Calculated properties

Q: What does r2SCAN+rVV10 give for EuCd2Sb2 [P-3m1]?
A: The distance to the convex hull is 0.0 meV/atom, the cohesive energy per atom is 2.75 eV per atom, the density of states at the Fermi level is 0.07 per eV per atom, the bare Sommerfeld coefficient is 0.80 mJ/(mol K²), the theoretical density is 7.04 g/cm³ and the spin-orbit-corrected formation energy per atom is -0.621 eV per atom.

Task: estimate the r²SCAN result for Ca4Mg3 [R-3].
Answer: distance to the convex hull 35 meV/atom, cohesive energy per atom 1.97 eV per atom, density of states at the Fermi level 0.92 per eV per atom, bare Sommerfeld coefficient 15.12 mJ/(mol K²) and theoretical density 1.68 g/cm³

Q: What does r²SCAN give for TaPdGe [Pnma]?
A: The distance to the convex hull is 66 meV/atom, the cohesive energy per atom is 5.71 eV per atom, the density of states at the Fermi level is 0.50 per eV per atom, the bare Sommerfeld coefficient is 3.51 mJ/(mol K²), the theoretical density is 12.65 g/cm³ and the spin-orbit-corrected formation energy per atom is -0.397 eV per atom.

Q: What does r²SCAN give for La5PtAg2 [Pbam]?
A: The distance to the convex hull is 48 meV/atom, the cohesive energy per atom is 4.32 eV per atom, the density of states at the Fermi level is 1.12 per eV per atom, the bare Sommerfeld coefficient is 21.04 mJ/(mol K²), the theoretical density is 7.64 g/cm³ and the spin-orbit-corrected formation energy per atom is -0.436 eV per atom.

Q: What does r²SCAN give for Sc4TiTa3N8 [R-3m]?
A: The distance to the convex hull is 102 meV/atom, the cohesive energy per atom is 7.00 eV per atom, the density of states at the Fermi level is 0.34 per eV per atom, the bare Sommerfeld coefficient is 13.0 mJ/(mol K²), the theoretical density is 8.56 g/cm³ and the spin-orbit-corrected formation energy per atom is -1.812 eV per atom.

Q: What does r²SCAN give for Am2O2Cl [P-3m1]?
A: The distance to the convex hull is 0.0 meV/atom, the cohesive energy per atom is 5.34 eV per atom, the density of states at the Fermi level is 1.15 per eV per atom, the bare Sommerfeld coefficient is 13.55 mJ/(mol K²), the theoretical density is 9.44 g/cm³ and the spin-orbit-corrected formation energy per atom is -3.059 eV per atom.

Q: What does r²SCAN give for InGa9Sn2 [P4/mmm]?
A: The distance to the convex hull is 158 meV/atom, the cohesive energy per atom is 2.71 eV per atom, the density of states at the Fermi level is 0.36 per eV per atom, the bare Sommerfeld coefficient is 10.2 mJ/(mol K²), the theoretical density is 6.60 g/cm³ and the spin-orbit-corrected formation energy per atom is 0.160 eV per atom.

Q: What does r²SCAN give for LaMn2Pt3 [P6/mmm]?
A: The distance to the convex hull is 81 meV/atom, the cohesive energy per atom is 5.42 eV per atom, the density of states at the Fermi level is 0.42 per eV per atom, the bare Sommerfeld coefficient is 5.88 mJ/(mol K²), the theoretical density is 12.45 g/cm³ and the spin-orbit-corrected formation energy per atom is -0.835 eV per atom.

Q: What does r²SCAN give for CaPd2Sb [Pnma]?
A: The distance to the convex hull is 0.0 meV/atom, the cohesive energy per atom is 4.04 eV per atom, the density of states at the Fermi level is 0.30 per eV per atom, the bare Sommerfeld coefficient is 2.84 mJ/(mol K²), the theoretical density is 7.39 g/cm³ and the spin-orbit-corrected formation energy per atom is -0.829 eV per atom.

Q: What does r²SCAN give for YPd2Ag [P4/mmm]?
A: The distance to the convex hull is 34 meV/atom, the cohesive energy per atom is 4.48 eV per atom, the density of states at the Fermi level is 0.45 per eV per atom, the bare Sommerfeld coefficient is 4.20 mJ/(mol K²) and the theoretical density is 9.50 g/cm³.

Task: estimate the r²SCAN result for MgNiN [P4/mmm].
Answer: distance to the convex hull 69 meV/atom, cohesive energy per atom 4.16 eV per atom, density of states at the Fermi level 0.08 per eV per atom, bare Sommerfeld coefficient 0.57 mJ/(mol K²) and theoretical density 4.67 g/cm³

Task: estimate the r²SCAN result for Sc5NiCu4 [P4/mmm].
Answer: distance to the convex hull 2 meV/atom, cohesive energy per atom 4.34 eV per atom, density of states at the Fermi level 0.62 per eV per atom, bare Sommerfeld coefficient 14.7 mJ/(mol K²) and theoretical density 5.35 g/cm³

Q: What does r2SCAN+rVV10 give for CsYbS2 [R-3m]?
A: The distance to the convex hull is 0.0 meV/atom, the cohesive energy per atom is 4.23 eV per atom, the density of states at the Fermi level is 0.41 per eV per atom, the bare Sommerfeld coefficient is 3.88 mJ/(mol K²), the theoretical density is 5.50 g/cm³ and the spin-orbit-corrected formation energy per atom is -1.958 eV per atom.

Task: estimate the r²SCAN result for ZrCo6Al5 [Cmmm].
Answer: distance to the convex hull 54 meV/atom, cohesive energy per atom 4.81 eV per atom, density of states at the Fermi level 0.25 per eV per atom, bare Sommerfeld coefficient 7.1 mJ/(mol K²) and theoretical density 6.53 g/cm³

Task: estimate the r²SCAN result for ScNbFeRu [P4mm].
Answer: distance to the convex hull 98 meV/atom, cohesive energy per atom 5.63 eV per atom, density of states at the Fermi level 0.36 per eV per atom, bare Sommerfeld coefficient 3.36 mJ/(mol K²) and theoretical density 7.90 g/cm³

Task: estimate the r²SCAN result for ScMg6Ag [P-6m2].
Answer: distance to the convex hull 84 meV/atom, cohesive energy per atom 2.15 eV per atom, density of states at the Fermi level 0.47 per eV per atom, bare Sommerfeld coefficient 8.96 mJ/(mol K²) and theoretical density 2.85 g/cm³

Task: estimate the r²SCAN result for Ti2MnFeIr2Al2 [P-4m2].
Answer: distance to the convex hull 18 meV/atom, cohesive energy per atom 5.59 eV per atom, density of states at the Fermi level 0.49 per eV per atom, bare Sommerfeld coefficient 9.28 mJ/(mol K²), theoretical density 9.61 g/cm³ and spin-orbit-corrected formation energy per atom -0.744 eV per atom

Q: What does r²SCAN give for VPd9In2 [P4/mmm]?
A: The distance to the convex hull is 8 meV/atom, the cohesive energy per atom is 4.29 eV per atom, the density of states at the Fermi level is 0.63 per eV per atom, the bare Sommerfeld coefficient is 17.8 mJ/(mol K²) and the theoretical density is 11.08 g/cm³.

Task: estimate the r²SCAN result for Sr2PdPt3Si4 [P-4m2].
Answer: distance to the convex hull 1 meV/atom, cohesive energy per atom 5.28 eV per atom, density of states at the Fermi level 0.42 per eV per atom, bare Sommerfeld coefficient 9.9 mJ/(mol K²), theoretical density 8.87 g/cm³ and spin-orbit-corrected formation energy per atom -0.933 eV per atom

Task: estimate the r²SCAN result for Ba3Ga2GeSi [Imm2].
Answer: distance to the convex hull 0.0 meV/atom, cohesive energy per atom 3.52 eV per atom, density of states at the Fermi level 0.34 per eV per atom, bare Sommerfeld coefficient 5.60 mJ/(mol K²) and theoretical density 5.00 g/cm³

Q: What does r²SCAN give for MgPd2Al2 [P4/mbm]?
A: The distance to the convex hull is 35 meV/atom, the cohesive energy per atom is 4.16 eV per atom, the density of states at the Fermi level is 0.21 per eV per atom, the bare Sommerfeld coefficient is 2.50 mJ/(mol K²) and the theoretical density is 6.15 g/cm³.

Task: estimate the r²SCAN result for MnIrZnGa [F-43m].
Answer: distance to the convex hull 24 meV/atom, cohesive energy per atom 4.03 eV per atom, density of states at the Fermi level 0.30 per eV per atom, bare Sommerfeld coefficient 2.88 mJ/(mol K²), theoretical density 11.45 g/cm³ and spin-orbit-corrected formation energy per atom -0.354 eV per atom

Task: estimate the r²SCAN result for Hf2Co3Cu4 [Fmmm].
Answer: distance to the convex hull 0.0 meV/atom, cohesive energy per atom 4.95 eV per atom, density of states at the Fermi level 0.53 per eV per atom, bare Sommerfeld coefficient 11.34 mJ/(mol K²), theoretical density 11.02 g/cm³ and spin-orbit-corrected formation energy per atom -0.230 eV per atom

Q: What does r²SCAN give for Yb5Ge4 [Pnma]?
A: The distance to the convex hull is 0.0 meV/atom, the cohesive energy per atom is 3.70 eV per atom, the density of states at the Fermi level is 2.23 per eV per atom, the bare Sommerfeld coefficient is 47.25 mJ/(mol K²), the theoretical density is 8.90 g/cm³ and the spin-orbit-corrected formation energy per atom is -0.883 eV per atom.

Q: What does r2SCAN+rVV10 give for CaEuBi [I4/mmm]?
A: The distance to the convex hull is 0.0 meV/atom, the cohesive energy per atom is 3.37 eV per atom, the density of states at the Fermi level is 0.21 per eV per atom, the bare Sommerfeld coefficient is 1.50 mJ/(mol K²), the theoretical density is 6.56 g/cm³ and the spin-orbit-corrected formation energy per atom is -0.957 eV per atom.

Task: estimate the r²SCAN result for Hf2Rh4Pd2B [I4/mmm].
Answer: distance to the convex hull 12 meV/atom, cohesive energy per atom 6.30 eV per atom, density of states at the Fermi level 0.52 per eV per atom, bare Sommerfeld coefficient 11.07 mJ/(mol K²), theoretical density 12.7 g/cm³ and spin-orbit-corrected formation energy per atom -0.871 eV per atom

Q: What does r²SCAN give for PdPtZn3 [Cmcm]?
A: The distance to the convex hull is 42 meV/atom, the cohesive energy per atom is 3.34 eV per atom, the density of states at the Fermi level is 0.30 per eV per atom, the bare Sommerfeld coefficient is 3.50 mJ/(mol K²), the theoretical density is 11.8 g/cm³ and the spin-orbit-corrected formation energy per atom is -0.488 eV per atom.

Task: estimate the r²SCAN result for YPdAgSi2 [I-4m2].
Answer: distance to the convex hull 22 meV/atom, cohesive energy per atom 4.78 eV per atom, density of states at the Fermi level 0.29 per eV per atom, bare Sommerfeld coefficient 3.45 mJ/(mol K²) and theoretical density 6.79 g/cm³

Q: What does r2SCAN+rVV10 give for Rb3Ce2SnS6 [C2/m]?
A: The distance to the convex hull is 27 meV/atom, the cohesive energy per atom is 4.48 eV per atom, the density of states at the Fermi level is 0.93 per eV per atom, the bare Sommerfeld coefficient is 26.3 mJ/(mol K²), the theoretical density is 4.08 g/cm³ and the spin-orbit-corrected formation energy per atom is -1.715 eV per atom.

Q: What does r²SCAN give for Mn2CoGaC [P4/mmm]?
A: The distance to the convex hull is 138 meV/atom, the cohesive energy per atom is 4.41 eV per atom, the density of states at the Fermi level is 0.44 per eV per atom, the bare Sommerfeld coefficient is 5.20 mJ/(mol K²) and the theoretical density is 7.06 g/cm³.

Q: What does r2SCAN+rVV10 give for C16H4AgCl4N8 [I4_1/a]?
A: The distance to the convex hull is 403 meV/atom, the cohesive energy per atom is 5.25 eV per atom, the density of states at the Fermi level is 0.14 per eV per atom, the bare Sommerfeld coefficient is 11.2 mJ/(mol K²) and the theoretical density is 2.07 g/cm³.

Q: What does r²SCAN give for YScZr2N4 [Imma]?
A: The distance to the convex hull is 28 meV/atom, the cohesive energy per atom is 6.85 eV per atom, the density of states at the Fermi level is 0.24 per eV per atom, the bare Sommerfeld coefficient is 4.48 mJ/(mol K²) and the theoretical density is 6.20 g/cm³.